Computed values

Ba2AuZn3Al4 (P-4m2, no. 115) / DFT (r2SCAN) / formation energy relative to the convex hull 57 meV per atom / E_coh per atom 2.96 eV per atom / total DOS at the Fermi energy 0.48 per eV per atom / Sommerfeld parameter γ from the bare DOS at EF 11.2 mJ/(mol K²) / ρ 5.69 g/cm^3 / SOC-corrected formation energy -0.343 eV per atom